Q: What does r²SCAN give for Fe₅₈W₇B₃₅ amorphous alloy (at.%) (remark: a learned potential made the glass)?
A: The vibrational specific heat (harmonic, T = 500 K) is 0.465 kJ/(kg K) and the vibrational specific heat (harmonic, T = 600 K) is 0.477 kJ/(kg K).

Task: estimate the r²SCAN result for Fe₉₁Ta₉ amorphous alloy (at.%) (remark: a learned potential made the glass; some cells are partly ordered).
Answer: vibrational specific heat (harmonic, T = 100 K) 0.204 kJ/(kg K), vibrational specific heat (harmonic, T = 150 K) 0.274 kJ/(kg K), vibrational specific heat (harmonic, T = 200 K) 0.309 kJ/(kg K), vibrational specific heat (harmonic, T = 250 K) 0.328 kJ/(kg K), vibrational specific heat (harmonic, T = 300 K) 0.339 kJ/(kg K) and vibrational specific heat (harmonic, T = 400 K) 0.351 kJ/(kg K)

Task: estimate the r2SCAN+rVV10 result for a-ZnO-SnO₂ (molar ratio 65:35) (remark: a learned potential made the glass).
Answer: vibrational specific heat (harmonic, T = 100 K) 0.199 kJ/(kg K), vibrational specific heat (harmonic, T = 150 K) 0.286 kJ/(kg K), vibrational specific heat (harmonic, T = 200 K) 0.353 kJ/(kg K), vibrational specific heat (harmonic, T = 250 K) 0.401 kJ/(kg K), vibrational specific heat (harmonic, T = 300 K) 0.436 kJ/(kg K) and vibrational specific heat (harmonic, T = 400 K) 0.479 kJ/(kg K)

Q: What does r2SCAN+rVV10 give for amorphous Hf78Ba22 oxide (remark: a learned potential made the glass)?
A: The vibrational specific heat (harmonic, T = 100 K) is 0.129 kJ/(kg K), the vibrational specific heat (harmonic, T = 150 K) is 0.182 kJ/(kg K), the vibrational specific heat (harmonic, T = 200 K) is 0.223 kJ/(kg K), the vibrational specific heat (harmonic, T = 250 K) is 0.252 kJ/(kg K), the vibrational specific heat (harmonic, T = 300 K) is 0.274 kJ/(kg K) and the vibrational specific heat (harmonic, T = 400 K) is 0.302 kJ/(kg K).

Q: What does r2SCAN+rVV10 give for a-La₂O₃-Al₂O₃ (molar ratio 54:46) (remark: a learned potential made the glass)?
A: The vibrational specific heat (harmonic, T = 100 K) is 0.187 kJ/(kg K), the vibrational specific heat (harmonic, T = 150 K) is 0.273 kJ/(kg K), the vibrational specific heat (harmonic, T = 200 K) is 0.337 kJ/(kg K), the vibrational specific heat (harmonic, T = 250 K) is 0.386 kJ/(kg K), the vibrational specific heat (harmonic, T = 300 K) is 0.422 kJ/(kg K) and the vibrational specific heat (harmonic, T = 400 K) is 0.469 kJ/(kg K).

Task: estimate the r2SCAN+rVV10 result for a-Si₁₅Te₅₀S₃₅ (at.%) (remark: a learned potential made the glass; the alloy has partly unmixed).
Answer: vibrational specific heat (harmonic, T = 500 K) 0.302 kJ/(kg K) and vibrational specific heat (harmonic, T = 600 K) 0.306 kJ/(kg K)

Task: estimate the r2SCAN+rVV10 result for a-ZrO₂–MgO–La₂O₃ (61.3 mol% ZrO₂, 31.2 mol% MgO, 7.5 mol% La₂O₃) (remark: a learned potential made the glass).
Answer: vibrational specific heat (harmonic, T = 100 K) 0.187 kJ/(kg K), vibrational specific heat (harmonic, T = 150 K) 0.296 kJ/(kg K), vibrational specific heat (harmonic, T = 200 K) 0.380 kJ/(kg K), vibrational specific heat (harmonic, T = 250 K) 0.440 kJ/(kg K), vibrational specific heat (harmonic, T = 300 K) 0.483 kJ/(kg K) and vibrational specific heat (harmonic, T = 400 K) 0.537 kJ/(kg K)

Task: estimate the r2SCAN+rVV10 result for a-Ge₃₄Te₂₄Se₄₂ (at.%) (remark: a learned potential made the glass).
Answer: vibrational specific heat (harmonic, T = 100 K) 0.200 kJ/(kg K), vibrational specific heat (harmonic, T = 150 K) 0.236 kJ/(kg K), vibrational specific heat (harmonic, T = 200 K) 0.254 kJ/(kg K), vibrational specific heat (harmonic, T = 250 K) 0.263 kJ/(kg K), vibrational specific heat (harmonic, T = 300 K) 0.268 kJ/(kg K) and vibrational specific heat (harmonic, T = 400 K) 0.274 kJ/(kg K)

Q: What does r2SCAN+rVV10 give for a-Al₀.₆₂Si₀.₂₁B₀.₁₇O₀.₆₉N₀.₆₁ (remark: a learned potential made the glass)?
A: The vibrational specific heat (harmonic, T = 100 K) is 0.207 kJ/(kg K), the vibrational specific heat (harmonic, T = 150 K) is 0.376 kJ/(kg K), the vibrational specific heat (harmonic, T = 200 K) is 0.530 kJ/(kg K), the vibrational specific heat (harmonic, T = 250 K) is 0.661 kJ/(kg K), the vibrational specific heat (harmonic, T = 300 K) is 0.770 kJ/(kg K) and the vibrational specific heat (harmonic, T = 400 K) is 0.927 kJ/(kg K).

Task: estimate the r2SCAN+rVV10 result for a-In₂O₃-Ga₂O₃-SnO₂ (molar ratio 60:21.8:18.2) (remark: a learned potential made the glass).
Answer: vibrational specific heat (harmonic, T = 500 K) 0.445 kJ/(kg K) and vibrational specific heat (harmonic, T = 600 K) 0.458 kJ/(kg K)

Q: What does r²SCAN give for Co₄₅Y₁₈Fe₁₀B₂₇ amorphous alloy (at.%) (remark: a learned potential made the glass)?
A: The vibrational specific heat (harmonic, T = 500 K) is 0.458 kJ/(kg K) and the vibrational specific heat (harmonic, T = 600 K) is 0.467 kJ/(kg K).

Q: What does r2SCAN+rVV10 give for melt-quenched amorphous Hf22.5Lu16.4Si2O29.5N29.5 (remark: a learned potential made the glass)?
A: The vibrational specific heat (harmonic, T = 100 K) is 0.113 kJ/(kg K), the vibrational specific heat (harmonic, T = 150 K) is 0.160 kJ/(kg K), the vibrational specific heat (harmonic, T = 200 K) is 0.196 kJ/(kg K), the vibrational specific heat (harmonic, T = 250 K) is 0.223 kJ/(kg K), the vibrational specific heat (harmonic, T = 300 K) is 0.244 kJ/(kg K) and the vibrational specific heat (harmonic, T = 400 K) is 0.270 kJ/(kg K).

Task: estimate the r2SCAN+rVV10 result for a-BaO–Al₂O₃–HfO₂ (48.5 mol% BaO, 21.2 mol% Al₂O₃, 30.3 mol% HfO₂) (remark: a learned potential made the glass).
Answer: vibrational specific heat (harmonic, T = 100 K) 0.169 kJ/(kg K), vibrational specific heat (harmonic, T = 150 K) 0.234 kJ/(kg K), vibrational specific heat (harmonic, T = 200 K) 0.283 kJ/(kg K), vibrational specific heat (harmonic, T = 250 K) 0.321 kJ/(kg K), vibrational specific heat (harmonic, T = 300 K) 0.349 kJ/(kg K) and vibrational specific heat (harmonic, T = 400 K) 0.387 kJ/(kg K)

Task: estimate the r2SCAN+rVV10 result for a-As₁₀Se₇₆S₁₄ (at.%) (remark: a learned potential made the glass).
Answer: vibrational specific heat (harmonic, T = 100 K) 0.240 kJ/(kg K), vibrational specific heat (harmonic, T = 150 K) 0.284 kJ/(kg K), vibrational specific heat (harmonic, T = 200 K) 0.307 kJ/(kg K), vibrational specific heat (harmonic, T = 250 K) 0.319 kJ/(kg K), vibrational specific heat (harmonic, T = 300 K) 0.327 kJ/(kg K) and vibrational specific heat (harmonic, T = 400 K) 0.335 kJ/(kg K)

Q: What does r2SCAN+rVV10 give for a-SiO₂–Li₂O (94.7 mol% SiO₂, 5.3 mol% Li₂O) (remark: a learned potential made the glass)?
A: The vibrational specific heat (harmonic, T = 500 K) is 1.00 kJ/(kg K) and the vibrational specific heat (harmonic, T = 600 K) is 1.07 kJ/(kg K).

Q: What does r2SCAN+rVV10 give for a-Si₀.₆₁Al₀.₁₅Mg₀.₁₃Zr₀.₁₁O₀.₈₁N₀.₆₆ (remark: a learned potential made the glass)?
A: The vibrational specific heat (harmonic, T = 100 K) is 0.206 kJ/(kg K), the vibrational specific heat (harmonic, T = 150 K) is 0.351 kJ/(kg K), the vibrational specific heat (harmonic, T = 200 K) is 0.477 kJ/(kg K), the vibrational specific heat (harmonic, T = 250 K) is 0.583 kJ/(kg K), the vibrational specific heat (harmonic, T = 300 K) is 0.669 kJ/(kg K) and the vibrational specific heat (harmonic, T = 400 K) is 0.796 kJ/(kg K).